{"compound": "BaCa2Se3", "space_group": "P-3m1", "method": "r²SCAN+rVV10", "vibrational free energy F_vib at T = 50 K [meV atom⁻¹]": 24, "vibrational free energy F_vib at T = 100 K [meV atom⁻¹]": 19, "vibrational free energy F_vib at T = 200 K [meV atom⁻¹]": -4, "vibrational free energy F_vib at T = 298 K [meV atom⁻¹]": -38, "vibrational free energy F_vib at T = 600 K [meV atom⁻¹]": -187, "vibrational free energy F_vib at T = 1000 K [meV atom⁻¹]": -444}
{"compound": "Mn2Al3Si", "space_group": "Fd-3m", "method": "r²SCAN", "density [g cm⁻³]": 4.39}
{"compound": "AgMg2GaSe4", "space_group": "I-42m", "system": "(110) surface", "method": "r²SCAN", "surface energy per unit area [J m-2]": 0.46}
{"compound": "tetragonal Cu3SbSe4", "space_group": "I-42m, tetragonal", "system": "300 K", "method": "r²SCAN", "median phonon mean free path for heat conduction [nm]": 73, "median heat-carrier speed [km/s]": 2.0, "κ-weighted median phonon relaxation time [ps]": 38}
{"compound": "rhombohedral C2H3O3PPb", "space_group": "R-3, rhombohedral", "method": "r²SCAN+rVV10", "elastic constant C15 [GPa]": -0.6}
{"compound": "monoclinic BiPtF7", "space_group": "P21/c, monoclinic", "method": "r²SCAN shifted to the HSE06 gap", "direct absorption onset at α = 1 μm⁻¹ [eV]": 4.31, "calculated excess of the optical onset over the energy gap [eV]": 0.16, "direct absorption onset at α = 10 μm⁻¹ [eV]": 4.47, "direct-transition absorption coefficient α(589 nm) [per μm]": 0.00, "limiting efficiency of a 0.5-micrometre-thick solar cell based on the direct absorption spectrum [%]": 0.0}
{"compound": "rhombohedral Bi2AsS(11-20) surface", "space_group": "R-3m, rhombohedral", "system": "slab thickness = 6.0 Å", "method": "TM", "work function φ [eV]": 4.37}
{"compound": "tetragonal Pd4Pt4Bi", "space_group": "I4/mmm, tetragonal", "method": "r²SCAN", "Im ε_inter at ħω = 3 eV": 12, "Im ε_inter at ħω = 5 eV": 5.0}